According to r²SCAN+rVV10, Bi2Sn2Se5 (P21/m) has a magnetic moment per atom of 0.00 μB/atom.
At the r²SCAN level, Ba4O3F2 (C2/m) shows a calculated band gap of 3.28 eV.
According to r²SCAN, La2MgAl7 (P-4m2) has a wavelength of the dip in R(λ) of 560 nm and a R at the reflectance dip of 59 %.
At the r²SCAN level, Y2Pt3AuAl4 (P-4m2) shows an interband ε_2 at 0.5 eV of 101, an interband ε_2 at 0.75 eV of 47, an interband ε_2 at 1 eV of 32, an interband ε_2 at 1.25 eV of 19, an interband ε_2 at 1.5 eV of 18 and an interband ε_2 at 2 eV of 13.
According to r²SCAN, CsYTe2 (R-3m) has a magnetic moment per atom of 0.00 μB/atom.
At the r²SCAN shifted to the HSE06 gap + SOC level, PbC4NH5S2 (P-1) shows a n(0) of 2.20, a high-frequency dielectric constant of 4.85, a real refractive index (589 nm) of 2.38, a Δn(λ → ∞) of 0.310, a birefringence at 589 nm of 0.401 and a reciprocal dispersive power of 6.9.
At the r²SCAN+rVV10 level, an orthorhombic Ta3S2(010)/orthorhombic BaSiN2(010) stack shows a smallest cross-interface atomic separation of 3.38 Å and an interface dipole of 3.02 eV.
At the r²SCAN+rVV10 level, a trigonal CaMg2Bi2(0001)/monoclinic Nb2O5(100) stack shows an ideal work of separation (W_sep) of 0.862 J/m^2 and a smallest cross-interface atomic separation of 2.01 Å.
At the r²SCAN level, the complex formed by a magnesium atom occupying a silicon lattice site and a silicon vacancy (Mg_Si–V_Si) in 4H-silicon carbide (P63mc) (remark: Mg_Si–v_Si(-2) can rearrange into a lower defect; Mg_Si–v_Si can rearrange into a lower defect; v_Si can rearrange into a lower defect) shows a pairing energy (Mg_Si[2−] + V_Si[0] ⇌ (Mg_Si-V_Si)[2−], > 0 is attractive) of -0.19 eV.
According to GGA-PBEsol, MgZn3S3Se (Amm2) ((001) biaxial strain, ε = -3%) has a static dielectric constant of 8.6.
At the r²SCAN with HSE06 band edges level, a copper atom occupying a gallium lattice site (Cu_Ga) in GaN (gallium nitride) shows a zero-phonon energy for electron capture at a centre of charge 0 of 1.68 eV, a relaxation energy for electron capture in charge state 0 of 0.37 eV, a mean phonon energy ħω for electron capture at q = 0 of 68 meV and a luminescence band maximum for radiative capture of an electron by the defect with charge 0 of 1.32 eV.
According to HSE, ilmenite-type lithium tantalate has a magnetic moment per atom of 0.00 μB/atom.
According to r²SCAN, BaIn2Ga4 (Immm) has a reflectivity at 450 nm of 65 %, a reflectivity at 550 nm of 66 %, a reflectivity at 633 nm of 65 % and a reflectivity at 650 nm of 64 %.
According to r²SCAN+rVV10, Cs4HgCl6 (P4/mnc) has a ΔE_f of -1.95 eV per atom.
At the r²SCAN+rVV10 with independent particles and HSE06's gap, where absorption reaches 1 per μm level, Ba4Ag4Si2Te9 (Pbam) (remark: by direct transitions alone, 0.66 eV above the indirect gap) shows an absorption onset (α = 1 μm⁻¹) of 1.63 eV.
According to r²SCAN, PbAl2O4 (Ama2) has a shear elastic modulus of 41 GPa and a Young's modulus of 105 GPa.
At the r²SCAN+U shifted to the HSE06 gap level, columbite-type NiV2O6 (Pbcn) shows a photon energy hν at the 1 per micron onset of direct absorption of 3.25 eV, a calculated blueshift of the absorption onset from the bandgap of 0.19 eV, a photon energy hν at the 10 per micron onset of direct absorption of 3.34 eV, an α_dir(589 nm) of 0.00 per μm and an ideal solar cell efficiency for a 0.5 μm thick absorber with direct absorption only of 2.4 %.
According to GFN1-xTB (tight binding), zeta-Ti4N3 (remark: without LO-TO splitting) has a top zone-centre optical mode of 437 1/cm.
At the HSE level, Sc3AlO6 (R-3) shows a calculated band gap of 6.31 eV.
At the r²SCAN with HSE06 band edges level, a ruthenium vacancy (V_Ru) in RuTe2 (ruthenium ditelluride) (Pa-3) (remark: further charges may be stable) shows a (2+/+) charge transition level above the VBM of 0.48 eV, a (2+/+) charge transition level below the CBM of 0.26 eV, a (+/0) charge transition level above the VBM of 0.71 eV and a (+/0) charge transition level below the CBM of 0.03 eV.
At the r²SCAN+rVV10 level, a tetragonal Ta2Ni(110)/rhombohedral GeTe(11-20) stack (remark: this method failed a lab check: work of separation) shows an ideal work of separation (W_sep) of 3.07 J/m^2.
At the r²SCAN with HSE06 band edges level, a chromium atom occupying an indium lattice site (Cr_In) in corundum-type indium oxide shows a photoluminescence linewidth at 300 K for recombination of a conduction-band electron with the defect in charge state +2 of 0.61 eV.
According to r²SCAN, LaPt4CuGa2 (R-3m) has a La-5d N(E_F) per eV per La atom of 0.43, a La-4f N(E_F) per eV per La atom of 0.081, a Pt-5d N(E_F) per eV per Pt atom of 0.18, a Cu-3d N(E_F) per eV per Cu atom of 0.12, a Ga-4s N(E_F) per eV per Ga atom of 0.053 and a Ga-4p N(E_F) per eV per Ga atom of 0.29.
According to r²SCAN, SrTi4(PO4)6 (R-3) has a hull distance of 0.0 meV atom⁻¹, a cohesive energy per atom of 5.97 eV per atom and a crystallographic density D_x of 3.11 g/cm^3.
According to MACE-MPA-0 (machine-learned potential), Ga5In3N6As2 (P3m1) has a softest optical mode frequency at q = 0 (negative if unstable) of 13.59 1/cm.
According to PET-MAD-S 1.6 (machine-learned potential), Pb2SnSiAs4 (I-4) has a softest optical mode frequency at q = 0 (negative if unstable) of 22.60 1/cm.
At the r²SCAN level, Hf3Fe2In (P4/mmm) shows a calculated band gap of 0.00 eV.
According to PBEsol+DMFT, CdTiGa2 (P4/mmm) has a maximum dynamically screened moment of a d shell in the paramagnetic state of 0.152 μB, a largest instantaneous d-electron local moment of 1.679 μB and a quasiparticle mass renormalisation of 1.150.
According to PET-MAD-S 1.6 (machine-learned potential), Mg2HgZnTe4 (P-4m2) has a softest optical mode frequency at q = 0 (negative if unstable) of 29.02 1/cm, a mean κ_lat (T = 300 K) of 2.615 W/m-K, an in-plane (⊥ c) lattice thermal conductivity at 300 K of 3.173 W/m-K, a c-axis lattice thermal conductivity at 300 K of 1.499 W/m-K and a κ_l,avg (300 K, no isotope scattering) of 2.685 W/m-K.
At the r²SCAN+rVV10 level, CaCu (R-3m) shows a first-neighbor distance r(Cu–Cu) of 2.38 Å and a first-neighbor distance r(Ca–Cu) of 3.02 Å.
According to r²SCAN, Ti3Bi (Cmcm) has a DOS at the Fermi level (SOC included) of 0.88 per eV per atom.
According to r²SCAN, Nb4MoRh5 (Pmmm) has a bare intraband plasma frequency ħω_p of 6.71 eV, a minimum Drude plasma frequency over polarization directions of 6.03 eV, a position of the lowest plasmon resonance of 9.76 eV, an absorptance averaged over the solar spectrum in the opaque limit of 33 %, a luminous transmittance of a 10 nm thick film of 11 % and a hyperbolic spectral bandwidth Δ(ħω) of 0.00 eV.